First-principles data

Compound & Symmetry & Theory & Result \\
\hline
tetragonal K₂PbCl₂F₂ & I4/mmm, #139 & r2SCAN+rVV10 & mn* parallel to the (001) plane 0.62 m₀; electron effective mass me* along the c direction 1.8 m₀ \\
monoclinic Hf₃O₃N₂ & Cm, #8 & r²SCAN & electron mass parallel to the b-axis 0.58 m₀; electron m* at 13° relative to the a axis 1.8 m₀; electron effective mass at 13° from c* 8.5 m₀ \\
monoclinic Zn₂SiF₈ & C2/m, #12 & r²SCAN & effective mass mn* for electrons 18° away from [101̄] 0.51 m₀; electron mass parallel to the b-axis 0.54 m₀; effective mass mn* for electrons 20° away from [101] 0.55 m₀ \\
monoclinic AgNpBr₆ & C2/m, #12 & r2SCAN+rVV10 & effective mass mn* for electrons 2° away from [101] 3.8 m₀; electron mass parallel to the b-axis 4.2 m₀; effective mass mn* for electrons 2° away from [101̄] 27 m₀ \\
3c-Fe₇Se₈ & - & r²SCAN & mn* parallel to the (001) plane 1.5 m₀; electron effective mass me* along the c direction 13 m₀ \\
tetragonal Cd₂GeSiAs₄ & I4̄, #82 & r2SCAN+rVV10 & mn* parallel to the (001) plane 0.066 m₀; electron effective mass me* along the c direction 0.055 m₀ \\
orthorhombic LuCrO₃ & Pnma, #62 & r2SCAN+U & effective electron mass in the a direction 1.4 m₀; electron mass parallel to the b-axis 1.4 m₀; electron effective mass me* along the c direction 1.4 m₀ \\
La(H2PO2)3·H2O & P-1 & r2SCAN+rVV10 & electron effective mass at 11° from c* 4.0 m₀; effective mass mn* for electrons 20° away from [110] 6.2 m₀; electron m* at 17° relative to the a axis 9.0 m₀ \\
C15H11ClN2O3 & P-1 & r2SCAN+rVV10 & CB effective mass me* at 9° from the a* direction 4.1 m₀; effective mass mn* for electrons 7° away from [011̄] 12 m₀; effective mass mn* for electrons 7° away from [011] 39 m₀ \\
monoclinic SrGeV₂O₈ & C2/c, #15 & r²SCAN & electron mass parallel to the b-axis 1.8 m₀; effective electron mass at 5° to the c direction 4.9 m₀; CB effective mass me* at 5° from the a* direction 24 m₀ \\
monoclinic KTeO₂F & P2₁/c, #14 & r²SCAN & electron m* at 2° relative to the a axis 2.7 m₀; electron mass parallel to the b-axis 6.7 m₀; electron effective mass at 2° from c* 17 m₀ \\
tetragonal Li₂TaNbO₆ & P4mm, #99 & r²SCAN & mn* parallel to the (001) plane 0.36 m₀; electron effective mass me* along the c direction 41 m₀ \\
MnIn2AlS6 & C2/c & r²SCAN & effective mass mn* for electrons 4° away from [101̄] 2.3 m₀; electron mass parallel to the b-axis 3.8 m₀; effective mass mn* for electrons 28° away from [101] 13 m₀ \\
InNb3(PO4)6 & R3 & r²SCAN & mn* parallel to the (001) plane 6.5 m₀; electron effective mass me* along the c direction 7.2 m₀ \\
C14H12O6S3 & C2/c & r2SCAN+rVV10 & electron mass parallel to the b-axis 1.5 m₀; effective electron mass at 2° to the c direction 2.2 m₀; CB effective mass me* at 2° from the a* direction 41 m₀ \\
monoclinic K₂MnZr₂Te₆ & C2/m, #12 & r2SCAN+rVV10 & electron m* at 4° relative to the a axis 0.59 m₀; electron mass parallel to the b-axis 0.88 m₀; electron effective mass at 4° from c* 4.3 m₀ \\
tetragonal CsRb₂TeF & P4/mmm, #123 & r2SCAN+rVV10 & mn* parallel to the (001) plane 0.39 m₀; electron effective mass me* along the c direction 0.21 m₀ \\
tetragonal ZnHfN₂ & I4̄2d, #122 & r²SCAN & mn* parallel to the (001) plane 0.58 m₀; electron effective mass me* along the c direction 0.78 m₀ \\
orthorhombic BeCoSi₂O₆ & Ibam, #72 & r2SCAN+U & effective electron mass in the a direction 36 m₀ \\
NiTeF6 & R-3 & r2SCAN+U & mn* parallel to the (001) plane 5.2 m₀; electron effective mass me* along the c direction 4.4 m₀ \\
orthorhombic KTl₂VO₄ & Pmn2₁, #31 & r2SCAN+rVV10 & effective electron mass in the a direction 0.60 m₀; electron effective mass me* along the c direction 0.79 m₀; electron mass parallel to the b-axis 2.0 m₀ \\
tetragonal Cs₁₀O₃Br₄ & I4/mmm, #139 & r2SCAN+rVV10 & mn* parallel to the (001) plane 0.39 m₀; electron effective mass me* along the c direction 0.53 m₀ \\
monoclinic Rb₂VBrCl₆ & C2, #5 & r2SCAN+rVV10 & electron mass parallel to the b-axis 8.4 m₀; electron m* at 3° relative to the a axis 16 m₀ \\
C12H8Br2O4S2 & C2/c & r2SCAN+rVV10 & electron mass parallel to the b-axis 1.5 m₀; CB effective mass me* at 2° from the a* direction 49 m₀ \\
tetragonal RbK₂Mg₂Cl₇ & I4/mmm, #139 & r2SCAN+rVV10 & mn* parallel to the (001) plane 0.40 m₀; electron effective mass me* along the c direction 0.60 m₀ \\
V2ICl5 & P1 & r2SCAN+U+rVV10 & effective electron mass at 6° to the c direction 45 m₀ \\
triclinic C₈H₉BO₅ & P1̄, #2 & r2SCAN+rVV10 & electron m* at 3° relative to the a axis 2.1 m₀; electron effective mass at 10° from c* 11 m₀; me* (⊥ ac) 20 m₀ \\
trigonal Cs₂MgNiCl₆ & P3̄m1, #164 & r2SCAN+U+rVV10 & mn* parallel to the (001) plane 11 m₀ \\
monoclinic Li₃Ce₂NpS₆ & C2/m, #12 & r²SCAN & effective mass mn* for electrons 11° away from [101] 0.65 m₀; electron mass parallel to the b-axis 0.72 m₀; effective mass mn* for electrons 7° away from [101̄] 0.84 m₀ \\
Ce2Ge3O9 & P-1 & r2SCAN+U & effective mass mn* for electrons 14° away from [11̄0] 0.46 m₀; electron m* at 27° relative to the a axis 0.49 m₀; electron effective mass at 11° from c* 0.83 m₀ \\
α-Fe₂O(PO₄) & - & r2SCAN+U & electron mass parallel to the b-axis 17 m₀ \\
rhombohedral PbY₂I₂ & R3̄m, #166 & r2SCAN+rVV10 & mn* parallel to the (001) plane 0.27 m₀ \\